Compound, Space group, Theory, Result
Zn4Mg2Sr, I4/mmm, r2SCAN, shortest Zn–Zn distance 2.53 Å; shortest Mg–Mg distance 2.86 Å; minimum strontium–zinc bond distance d_min 3.14 Å
Ra2CmOsO6, Fm-3m, r2SCAN, minimum osmium–oxygen bond distance d_min 1.98 Å; d_NN(Cm–O) 2.30 Å; minimum radium–oxygen bond distance d_min 3.03 Å
Zr2FeZn, P4/mmm, r2SCAN, minimum zirconium–iron bond distance d_min 2.79 Å; minimum zirconium–zinc bond distance d_min 2.89 Å
C20H10ClN5OS, P-1, r2SCAN+rVV10, minimum carbon–chlorine bond distance d_min 1.74 Å
Ag2CuAsO4, P1, r2SCAN, minimum arsenic–oxygen bond distance d_min 1.69 Å; minimum copper–oxygen bond distance d_min 1.90 Å; minimum silver–oxygen bond distance d_min 2.35 Å
Rb3BrCl2, Immm, r2SCAN+rVV10, minimum rubidium–chlorine bond distance d_min 3.26 Å; minimum rubidium–bromine bond distance d_min 3.33 Å
GaAgBaGe2, I-4m2, r2SCAN, shortest Ge–Ge distance 2.54 Å; minimum silver–germanium bond distance d_min 2.70 Å; minimum gallium–germanium bond distance d_min 2.70 Å; minimum barium–germanium bond distance d_min 3.52 Å
MnCo3La4O12, P-1, r2SCAN+U, minimum manganese–oxygen bond distance d_min 1.91 Å; minimum cobalt–oxygen bond distance d_min 1.92 Å; minimum lanthanum–oxygen bond distance d_min 2.42 Å